{"formula": "cubic Ti3AlN(100) grown on rhombohedral NaInSe2(10-14)", "xc": "r2SCAN+rVV10", "remark": "this method failed a lab check: work of separation", "work of separation [J m-2]": 1.79}
{"formula": "Ba3MgGe2", "sg": "Ibam", "xc": "r2SCAN+SOC", "remark": "The undoped crystal's own electrons and holes change the coefficient by 10 μV/K or more up to 10¹⁹ per cm³ at 600 K and up to 10²⁰ at 900 K, and the second set's often at heavier doping and lower temperature too. Those values, of which some even have their sign reversed, hang on the gap, and on giving electrons and holes the same relaxation time. r2SCAN usually makes a gap too narrow. HSE06 gives these bands a gap of 0.46 eV", "S_undoped(300 K) [μV K⁻¹]": -174, "S_undoped(600 K) [μV K⁻¹]": -111, "S_undoped(900 K) [μV K⁻¹]": -94}
{"formula": "LuPdAs", "sg": "P31m, no. 157", "case": "neutral Pd interstitial (Pd_i), 27-atom cell, μi = μi(pure element)", "xc": "hybrid DFT (HSE06)", "remark": "doubtful: it includes the strain energy of another functional's geometry", "ΔEf [eV]": 3.35}
{"formula": "CdSO4·H2O", "sg": "P2_1/c, no. 14", "case": "substitutional N impurity at the O site (NO), Wyckoff 4e, fractional coordinates (0.28, 0.1, 0.23), defect formation energy minimized over allowed chemical potentials", "xc": "r2SCAN with HSE06 band edges", "defect formation energy at the valence band maximum (q = +1) [eV]": 1.61, "defect formation energy at the valence band maximum (q = 0) [eV]": 3.50, "defect formation energy at the valence band maximum (q = -1) [eV]": 5.62}